{"compound": "La2SbP", "space_group": "No. 166", "method": "r2SCAN+rVV10", "ε″ (interband, 3 eV)": 10, "ε″ (interband, 5 eV)": 7.8}
{"compound": "Rh3P2", "space_group": "No. 115", "method": "optB86b-vdW", "density of electronic states g(E) within roughly 0.2 eV on either side of the Fermi level [states/eV per atom]": 0.511}
{"compound": "TlMnNpSe3", "space_group": "P21/m", "method": "r2SCAN+rVV10 shifted to the HSE06 gap", "calculated absorption onset energy minus bandgap [eV]": 0.33, "direct absorption onset at α = 10 μm⁻¹ [eV]": 1.91, "direct absorption coefficient at 589 nm [per μm]": 19, "ideal solar cell efficiency η (thickness L = 0.5 μm, direct absorption) [%]": 20.8}
{"compound": "Cu2CdSiTe3Se", "space_group": "Cm", "method": "DFT-PBEsol", "remark": "without LO-TO splitting", "top zone-centre optical mode [1/cm]": 364}